r2SCAN+U predicts that Mn2P4O13 in #20 has a conventional cell volume (76 atoms) of 896.8 Å³.
optB86b-vdW gives ZrNBr (zirconium nitride bromide) in #59 a conventional cell volume (6 atoms) of 129.5 Å³.
PBE predicts that K2AuNbO4 in #187 has a conventional cell volume of 142.7 Å³ and a number of atoms in the cell of 8.
PBEsol predicts that NbAs2 in C2/m has a conventional cell volume (12 atoms) of 212.4 Å³.
r2SCAN gives YCuSe2 in #156 a conventional cell volume of 92.32 Å³ and a number of formula units Z of 1.
PET-OMAD-S (machine-learned potential) predicts that TiSiRu2 in #123 has a conventional cell volume (4 atoms) of 52.28 Å³.
r2SCAN predicts that Pd3Al7 in #229 has a conventional cell volume of 663.1 Å³ and a number of atoms in the cell of 40.
PET-MAD-S 1.6 (machine-learned potential) predicts that PbInN in #129 has a conventional cell volume of 122.8 Å³ and a number of formula units Z of 2.
PET-OMat-S (machine-learned potential) gives LiCeS2 in #166 a conventional cell volume (hexagonal axes, Z = 3) of 266.2 Å³ and a volume per atom of 22.18 Å³.
OFR2 predicts that V6CoPd in Pm-3 has a conventional cell volume (Z = 1) of 102.7 Å³.
r2SCAN+D3(BJ) gives Mg2ZrS3O in Cm a conventional cell volume of 288.4 Å³ and a number of formula units Z of 2.
SevenNet-l3i5 (machine-learned potential) predicts that zinc-blende ZnSe in F-43m has a conventional cell volume (Z = 4) of 189.1 Å³.